DFT results

[r2SCAN+SOC] LiCu2VSe4 [#111]: volume of the unit cell = 190.6 Å³, number of formula units Z = 1